DFT results

Compound & Space group & Theory & Result \\
\hline
V$_3$Ni & Pm$\bar{3}$n & DFT (PBEsol) & volume of the conventional unit cell (8 atoms) 98.67 Å³ \\
Ba & Fm-3m & DFT (PBE) & volume of the conventional unit cell (4 atoms) 257.9 Å³ \\
Ta$_2$Rh$_2$GaAl & Amm2 & BEEF-vdW & volume of the conventional unit cell 186.4 Å³; number of atoms in the cell 12 \\
Mg$_2$Mo$_3$O$_8$ & R3m & r2SCAN meta-GGA & volume of the conventional unit cell (hexagonal axes, Z = 3) 442.3 Å³; volume per atom 11.34 Å³ \\
Na2AgAsTe4 & I-4 & HSE06 hybrid DFT & volume of the conventional unit cell (Z = 2) 531.2 Å³ \\
TaNb2P3 & P-6m2 & DFT-LDA & volume of the conventional unit cell 91.70 Å³; number of atoms in the cell 6 \\
Bi$_{16}$Ge$_2$Si$_{10}$O$_{47}$(O$_2$) & P1 & HSE06 hybrid DFT & volume of the conventional unit cell (77 atoms) 1140 Å³ \\
Hf$_2$Pd$_3$Ag & P4mm & MACE-MPA-0 (machine-learned potential) & volume of the conventional unit cell 106.0 Å³; number of formula units Z 1 \\